DFT results

Q: What does r2SCAN give for TaFeSi (space group Pnma)?
A: The phonon entropy S_ph(50 K) is 5.1 J/(mol K), the phonon entropy S_ph(100 K) is 21.6 J/(mol K), the phonon entropy S_ph(200 K) is 53.7 J/(mol K), the phonon entropy S_ph(298 K) is 78.3 J/(mol K), the phonon entropy S_ph(600 K) is 126.9 J/(mol K) and the phonon entropy S_ph(1000 K) is 164.4 J/(mol K).